{"compound": "monoclinic VMnS4", "space_group": "C2/m", "method": "r2SCAN+rVV10", "net spin moment [Bohr magnetons per atom]": 0.67}
{"compound": "L10 PdAg", "space_group": "P4/mmm", "method": "r²SCAN", "net spin moment [Bohr magnetons per atom]": 0.00}
{"compound": "monoclinic Co11CuO16", "space_group": "P2/m", "method": "r2SCAN+U", "net spin moment [Bohr magnetons per atom]": 0.00}
{"compound": "cubic CeNa3Cs4F12", "space_group": "Im-3m", "method": "r²SCAN", "net spin moment [Bohr magnetons per atom]": 0.05}
{"compound": "monoclinic uranyl molybdate (UMoO6)", "space_group": "P21/c", "method": "r²SCAN", "net spin moment [Bohr magnetons per atom]": 0.00}
{"compound": "orthorhombic NiIrFeV", "space_group": "Pmmm", "method": "optB86b-vdW", "remark": "doubtful", "net spin moment [Bohr magnetons per atom]": 0.39}
{"compound": "orthorhombic CrGaZnO4", "space_group": "Imma", "method": "r2SCAN+U", "net spin moment [Bohr magnetons per atom]": 0.00}
{"compound": "tetragonal CoAg2Ba2O2Se2", "space_group": "I4/mmm", "method": "mBEEF", "net spin moment [Bohr magnetons per atom]": 0.30}